Simulation summary

formula, symmetry, system, functional, remark, result
MgZnSeTe, "Cc, No. 9", -, PBEsol+D3(BJ), doubtful: it includes the strain energy of another functional's geometry, energy of formation -0.6 eV/atom
NbWMo, -, "thin (110)-oriented layer, thickness ≈ 8 Å, indexed as {10-10} in the underlying hexagonal cell, Co substituted for the outermost W", DFT-PBEsol, -, mean distance to the nearest neighbour 2.506 Å; height between the outermost atoms 6.251 Å; distance from a replaced site to the nearest atom of the rest of the film 2.331 Å
Sr3Mn2WO9, P-3m1, -, r2SCAN+U, -, spin polarisation of current 100 %
interface of AlAs with GaAsSb (Sb fraction 0.0625) on a (001) GaAs substrate, -, -, HSE06 + SOC, -, electron barrier from the first layer into the second -0.137 eV; hole barrier from the first layer into the second -0.701 eV; calculated first layer's gap 1.971 eV; calculated second layer's gap 1.133 eV
La2PdAg, "P21/m, No. 11", -, DFT (r2SCAN), -, energy of formation -0.5 eV/atom
NaPrS2, R-3m, -, DFT (r2SCAN), 4f levels left out, energy above hull 0.0 meV/atom; density 3.80 g/cm³
K2AgSbBr6, "P21/c, No. 14", -, r2SCAN+rVV10, -, field gradient Vzz (K) -0.60 ×10²¹ V/m²; field gradient's asymmetry (K) 0.22; quadrupole coupling size (K) 0.879 MHz; highest NQR line (K) 0.443 MHz; field gradient Vzz (Ag) 1.41 ×10²¹ V/m²; field gradient's asymmetry (Ag) 0.71
Tl5SbS4Cl2, "Amm2, No. 38", -, r2SCAN+rVV10, -, hole mass (along a) 0.35 m_e; hole mass (along b) 0.76 m_e; hole mass (along c) 0.97 m_e
BaLaSi2, "Cmcm, No. 63", -, DFT (r2SCAN), -, shear modulus 33 GPa; Young's modulus 79 GPa
MoSTe on MoS2, -, -, r2SCAN+rVV10, -, binding energy 18.2 meV/Å²; spacing 3.66 Å; interface dipole -0.158 eV
HfPtSe3Te, Cm, "sheet, 2 layers", r2SCAN+D3(BJ), doubtful, surface ionization energy 4.7 eV
KNbO3(100) (Amm2)/Cu2ZnSnSe4(100) (I-4), -, -, r2SCAN+rVV10, -, work of separation 0.36 J/m²; shortest distance across 1.86 Å; interface dipole -2.58 eV